{"formula": "Cs2Mg2AsSb", "sg": "P4mm", "xc": "N12", "frequency of the lowest Γ-point optical mode (negative values denote imaginary frequencies) [1/cm]": 52.85}
{"formula": "TaPt2Ni", "sg": "I-4m2", "xc": "PBEsol", "frequency of the lowest Γ-point optical mode (negative values denote imaginary frequencies) [1/cm]": 120.5, "e-ph resistivity at 300 K (I ∥ ab) [uOhm cm]": 12.90, "phonon contribution to the c-axis resistivity at 300 K [uOhm cm]": 10.58, "λ": 0.185, "electron mean free path at 300 K [nm]": 13.48}
{"formula": "copper(I) tetracyanoborate", "sg": "P-43m", "case": "-4.5% uniaxial strain along [001], other dimensions held", "xc": "HSEsol", "frequency of the lowest Γ-point optical mode (negative values denote imaginary frequencies) [1/cm]": 47.19}
{"formula": "GaAl3N3P", "sg": "Cm", "case": "-1.5% biaxial strain in the (010) plane", "xc": "r2SCAN", "frequency of the lowest Γ-point optical mode (negative values denote imaginary frequencies) [1/cm]": 148.3}
{"formula": "TaNi6Sn", "sg": "P4/mmm", "case": "on the lattice of TaPt6Sn", "xc": "PBEsol", "frequency of the lowest Γ-point optical mode (negative values denote imaginary frequencies) [1/cm]": -46.80}
{"formula": "Pt2AgB", "sg": "P-3m1", "xc": "PBEsol", "frequency of the lowest Γ-point optical mode (negative values denote imaginary frequencies) [1/cm]": 101.9, "e-ph resistivity at 300 K (I ∥ ab) [uOhm cm]": 20.72, "phonon contribution to the c-axis resistivity at 300 K [uOhm cm]": 12.03, "λ": 0.365, "electron mean free path at 300 K [nm]": 9.387}
{"formula": "zinc blende gallium antimonide", "case": "+1% biaxial strain in the (001) plane", "xc": "optB86b-vdW", "frequency of the lowest Γ-point optical mode (negative values denote imaginary frequencies) [1/cm]": 212.4}